formula; symmetry; system; theory; result
monoclinic Ba3Mg2Ag4; C2/m; -; DFT (r2SCAN); "energy above the hull (EAH) 34 meV/atom; cohesive energy (E_coh) 2.54 eV/atom; DOS at the Fermi level 0.70 per eV per atom; band-structure Sommerfeld coefficient γ_band 14.94 mJ/(mol K²); theoretical density 5.34 g/cm^3"
tetragonal HfNb2Mo; P4/mmm; strained +4.5% in shear between [001] and [100]; PBEsol+DMFT; γel 12.808 mJ/(mol K²)
tetragonal ScTi2Ga4; I4/mmm; -; DFT (r2SCAN); "energy above the hull (EAH) 0.0 meV/atom; cohesive energy (E_coh) 4.11 eV/atom; DOS at the Fermi level 0.49 per eV per atom; band-structure Sommerfeld coefficient γ_band 8.12 mJ/(mol K²); theoretical density 5.92 g/cm^3"
orthorhombic CaLa6Zn5; Cmmm; -; DFT (r2SCAN); "energy above the hull (EAH) 45 meV/atom; cohesive energy (E_coh) 2.99 eV/atom; DOS at the Fermi level 0.85 per eV per atom; band-structure Sommerfeld coefficient γ_band 23.9 mJ/(mol K²); theoretical density 5.98 g/cm^3"